Calculated properties

hybrid DFT (HSE06) gives PdSb2O6 (P-31m) a calculated bandgap of 3.13 eV.

Experimentally, ZrN (NaCl type, Fm-3m) has a cohesive energy of 7.25 eV per atom. Experimentally, ZrN (rocksalt, Fm-3m) has a density of 7.3 g/cm³ (X-ray density). r2SCAN+rVV10 predicts that ZrN (zirconium mononitride) (P6$_{3}$/mmc) has a ρ$_{calc}$ of 7.28 g/cm³, an energy above the lowest-energy combination of other phases of 24 meV/atom, a crystal binding energy relative to isolated atoms of 7.40 eV per atom and a density of states at the Fermi energy of 0.34 per eV per atom.

r2SCAN+rVV10 with HSE06 band edges gives the MoSeTe/WS$_{2}$ vdW heterojunction (remark: this method failed a lab check: barrier for holes) a VBM of WS$_{2}$ relative to MoSeTe of -0.805 eV.

r2SCAN+rVV10 with HSE06 band edges gives vanadium substituting for Mg in MgAg2SiTe4 (No. 121) (defect formation energy minimized over growth conditions) (remark: further charges may be stable) a defect formation energy of the +1 charge state for E$_{F}$ at the valence band edge of 0.72 eV, a defect formation energy of the 0 charge state for E$_{F}$ at the valence band edge of 1.13 eV, a defect formation energy of the -1 charge state for E$_{F}$ at the valence band edge of 2.57 eV and a defect formation energy of the -2 charge state for E$_{F}$ at the valence band edge of 4.45 eV.

DFT (r2SCAN) gives intermetallic WPd$_{2}$Pt$_{3}$ (P2/m) a ρλ along the worst axis of 18.2 ×10⁻¹⁶ Ω m².

HSE06 + spin-orbit coupling predicts that TaCoSi (tantalum cobalt silicide) (Pnma) has an undoped thermopower S at 300 K with relaxation time inversely proportional to the DOS of -2 μV/K, an undoped thermopower S at 600 K with relaxation time inversely proportional to the DOS of -15 μV/K and an undoped thermopower S at 900 K with relaxation time inversely proportional to the DOS of -24 μV/K.

DFT (r2SCAN) gives the (010) surface plane of TlF$_{3}$ (thallium trifluoride) (Pnma) (film thickness 10.6 Å) an avg. NN distance r$_{NN}$ of 2.196 angstrom, a film thickness (nucleus to nucleus) of 9.581 angstrom and a shortest interatomic distance d$_{min}$ of 2.157 angstrom.

DFT (r2SCAN) gives intermetallic TmMgIn (P$\bar{6}$2m) a T$_{c}$ (μ* = 0.10, no 4f moments) of 0.00 K and a T$_{c}$ (μ* = 0.16, no 4f moments) of 0.00 K.

DFT (r2SCAN) gives CuHg2InTe4 (Cm) (+3.6% biaxial strain in the (010) plane) a lowest zone-center optical phonon frequency (negative if imaginary) of 21.76 cm⁻¹.

DFT (r2SCAN) gives Hf$_{2}$Ti$_{4}$Al$_{3}$C$_{3}$ (hafnium titanium aluminum carbide) (C2/c) an unscreened plasma frequency of 2.72 eV, an RMS Fermi velocity of 3.44 ×10⁵ m/s, a ρ·λ of 25.2 ×10⁻¹⁶ Ω m², a lowest plasma frequency ω$_{p}$ of 1.62 eV, a maximum plasma frequency of 3.15 eV and a resistivity scaling figure of merit ρλ for the best axis of 19.7 ×10⁻¹⁶ Ω m².

r2SCAN+rVV10 predicts that Ge$_{2}$TeS$_{2}$ (Cc) has a Ge–S nearest-neighbor distance of 2.21 angstrom and a Ge–Te nearest-neighbor distance of 2.57 angstrom.

TPSS gives ordered CaHf$_{0.5}$Zr$_{1.5}$Ir$_{2}$ (C222) (remark: doubtful: it includes the strain energy of another functional's geometry) a formation enthalpy of -0.62 eV per atom.